Compound & Symmetry & Case & Functional & Remark & Result \\
\hline
InTe$_{2}$Se & P2$_{1}$/m & calculated at 300 K & r2SCAN+rVV10 & - & median v$_{g}$ of heat-carrying phonons along the direction of lowest κ 0.86 km/s; median lifetime of heat-carrying phonons along the direction of lowest thermal conductivity 17 ps \\
ordered GeZr$_{0.5}$Ti$_{0.5}$O$_{3}$ & R3m & Ga$_{Ge}$ center (site 2 of 2), 1 out of 6 & DFT-r2SCAN & - & substitution energy E$_{sub}$ 0.5 eV \\
a-Zr$_{0.7}$Nb$_{0.3}$O$_{1.31}$N$_{0.56}$ on GaN & - & - & r2SCAN with hybrid band edges & a learned potential made the glass & E$_{v}$(semiconductor) - E$_{v}$(insulator) 0.144 eV \\
Na$_{3}$GaB$_{4}$O$_{9}$ & P2$_{1}$/m & - & DFT-r2SCAN & - & O 2p PDOS per atom integrated over occupied states 5.0; occupied O 2p band centre relative to the VBM -2.73 eV \\
lanthanum uranium oxide La$_{6}$UO$_{12}$ & R$\bar{3}$ & positive charge carriers (holes) & HSE06 + SOC & The holes are so heavy that they may hop rather than move in bands, which the calculation assumes & maximum power factor per unit relaxation time (PF/τ) at 300 K 18 ×10¹⁰ W/(m K² s); maximum power factor per unit relaxation time (PF/τ) at 600 K 18 ×10¹⁰ W/(m K² s); maximum power factor per unit relaxation time (PF/τ) at 900 K 16 ×10¹⁰ W/(m K² s) \\
ScAuF6 & R-3 & - & DFT-PBEsol & - & softest optical mode frequency at q = 0 (negative if unstable) -189.1 cm^-1 \\
Ca2MgBiN & P4/mmm & at 300 K & DFT-r2SCAN & - & third-order force as a percentage of the second-order force for classical thermal displacements 15; 4ph percentage of the scattering rate of heat-carrying modes 13; Wigner coherence term as a percentage of total κ$_{L}$ 4 \\
Ba$_{2}$SiSe$_{4}$ & P2$_{1}$/c & - & r2SCAN + SOC & - & valence-band spin-splitting energy 0.00 meV; k-linear spin-splitting coefficient of the valence band 0.00 eV Å; magnitude of the conduction-band spin splitting 0.00 meV; conduction-band spin-splitting coefficient α 0.00 eV Å \\
Si & Ia-3 & -3% biaxial strain in the (001) plane & DFT-PBEsol & - & E(ε) − E(0) 20.50 meV atom⁻¹; mean in-plane stress σ$_{∥}$ (positive = tensile) -6.416 GPa \\
scandium hafnium phosphide ScHfP$_{2}$ & I4$_{1}$/amd & Mo$_{Hf}$ center, 1 out of 8 & r2SCAN+SOC & - & substitution energy E$_{sub}$ 2.9 eV \\
RbOH·H$_{2}$O & Cmc2$_{1}$ & - & DFT-r2SCAN & - & average phonon frequency of the Rb atoms 76 cm^-1; average phonon frequency of the O atoms 322 cm^-1; average phonon frequency of the H atoms 1645 cm^-1 \\
TaTiSi$_{3}$C$_{5}$ & Cm & - & DFT-PBEsol & - & atomic volume 12 Å³/atom \\
CaRuSb$_{2}$Te$_{6}$ & Pmn2$_{1}$ & - & DFT-r2SCAN & - & D$_{calc}$ 6.13 g/cm^3; energy above the convex hull of competing phases 79 meV atom⁻¹; atomisation energy per atom 3.20 eV atom⁻¹; D(E$_{F}$) 0.12 per eV per atom \\
Cu$_{2}$ZnSiS$_{2}$Te$_{2}$ & C2 & - & DFT-r2SCAN & - & theoretical band gap 1.1 eV \\
Sr3IrN3 & P63/m & - & DFT-r2SCAN & - & number of interstitial electrons per formula unit 0.05 \\
Nb-V-Ru-Zn compound Nb$_{2}$VRu$_{6}$Zn$_{3}$ & Immm & - & DFT-r2SCAN & - & DOS within ~0.4 eV of E$_{F}$ 0.777 states/eV per atom; G$_{VRH}$ 89.41 GPa; Young's modulus (Voigt–Reuss–Hill average) 238.6 GPa; mixing enthalpy with respect to Fm$\bar{3}$m NbRu$_{2}$Zn and Fm$\bar{3}$m VRu$_{2}$Zn 3.600 meV atom⁻¹; ν (Hill average) 0.334; longitudinal acoustic velocity (polycrystalline average) 5.928 km/s \\
lithium titanium chloride Li$_{2}$TiCl$_{6}$ & R$\bar{3}$ & - & rev-vdW-DF2 & - & G$_{VRH}$ 12.07 GPa; Young's modulus (Voigt–Reuss–Hill average) 30.06 GPa; elastic constant C$_{11}$ 51.44 GPa; elastic constant C$_{12}$ 14.00 GPa; elastic constant C$_{13}$ 6.44 GPa \\
hexagonal Zr (10$\bar{1}$1) on a cubic CdS (110) substrate & - & - & r2SCAN+rVV10 & this method failed a lab check: work of separation & work of separation 2.92 J m⁻² \\
magnesium titanium nitride MgTi$_{3}$N & Pm$\bar{3}$m & (100) surface & the study of adsorption in HSE06 (starting from r2SCAN's structures) & - & E$_{ads}$(H) from HSE06 -0.95 eV \\
hexagonal Lu (0001)/cubic Dy$_{2}$O$_{3}$ (110) Schottky contact & - & - & r2SCAN+rVV10 with HSE06 band edges & this method failed a lab check: a barrier's change between two metals on one substrate; 4f levels left out & Schottky barrier Φ$_{n}$ 0.88 eV; Schottky barrier Φ$_{p}$ 4.61 eV \\
La-Ru-Pd-Ga compound LaRuPd$_{2}$Ga$_{4}$ & R$\bar{3}$m & - & DFT-r2SCAN & - & elastic stiffness C11 213 GPa; elastic stiffness C12 94.7 GPa; elastic stiffness C13 69.9 GPa; elastic stiffness C33 142 GPa; elastic stiffness C44 58.4 GPa; elastic stiffness C14 -26.3 GPa \\
rubidium thallium iodide Rb$_{3}$Tl$_{2}$I$_{5}$ & C2/m & Tl$_{i}$ center & r2SCAN+rVV10 with HSE06 band edges & - & number of unpaired electrons (q = +1) 0.00; number of unpaired electrons (q = 0) 1; number of unpaired electrons (q = -1) 0.00 \\
rubidium yttrium telluride RbYTe$_{2}$ & P6$_{3}$/mmc & - & r2SCAN+rVV10 & - & Rb 4p PDOS per atom integrated over occupied states 6.0; occupied Rb 4p band centre relative to the VBM -11.20 eV; Y 4d PDOS per atom integrated over occupied states 1.8; Te 5s PDOS per atom integrated over occupied states 1.7; occupied Te 5s band centre relative to the VBM -10.01 eV; Te 5p PDOS per atom integrated over occupied states 4.9 \\
palladium gallium arsenide Pd$_{3}$GaAs & Pmc2$_{1}$ & - & DFT-r2SCAN & - & N_4d(E$_{F}$) of Pd in states/(eV·Pd atom) 0.26; N_4s(E$_{F}$) of Ga in states/(eV·Ga atom) 0.067; N_4p(E$_{F}$) of Ga in states/(eV·Ga atom) 0.26; N_4s(E$_{F}$) of As in states/(eV·As atom) 0.053; N_4p(E$_{F}$) of As in states/(eV·As atom) 0.54 \\
Mn-Al compound Mn$_{3}$Al & Pmmm & - & DFT-r2SCAN & - & logarithmic derivative of the magnetic moment with respect to volume 0.87; bulk modulus 84.2 GPa \\
Ba-Pd-Pt compound Ba$_{12}$PdPt$_{5}$ & C2/m & - & r2SCAN+rVV10 & - & ρ × λ (worst axis) 43.8 ×10⁻¹⁶ Ω m² \\
Ca-Cu-Zn compound Ca$_{2}$Cu$_{2}$Zn$_{3}$ & C2/m & - & DFT-r2SCAN & - & σ$_{abs}$/V for a small spherical nanoparticle in water at λ = 400–700 nm 28 μm²/μm³; σ$_{abs}$/V for a small spherical nanoparticle in water at λ = 700–1350 nm 4.1 μm²/μm³ \\
Nb-Ni-Ir compound NbNiIr & Pnma & - & DFT-r2SCAN & - & compression modulus 251 GPa \\
ordered CuGa$_{0.5}$Al$_{0.5}$SeS & C2 & V$_{Se}$ center & r2SCAN with HSE06 band edges & - & ε(+2/0) − E$_{v}$ 0.40 eV; E$_{c}$ − ε(+2/0) 1.77 eV; ε(0/-1) − E$_{v}$ 1.49 eV; E$_{c}$ − ε(0/-1) 0.68 eV; ε(-1/-2) − E$_{v}$ 1.98 eV; E$_{c}$ − ε(-1/-2) 0.19 eV \\
ordered Ti$_{5}$Ta$_{0.5}$Nb$_{0.5}$ & C2/m & - & optB88-vdW & - & theoretical band gap 0.0 eV \\
Mg-In-Bi compound Mg$_{7}$InBi$_{6}$ & R3 & - & r2SCAN+rVV10 & - & N(E$_{F}$) with SOC 0.19 per eV per atom \\
TiMo & C2/m & - & EAM (force field) & - & G$_{VRH}$ 77.12 GPa; Young's modulus (Voigt–Reuss–Hill average) 199.0 GPa; ν (Hill average) 0.290; longitudinal acoustic velocity (polycrystalline average) 6.014 km/s; isotropic aggregate V$_{S}$ 3.269 km/s; Debye characteristic temperature from elastic data 426.1 K \\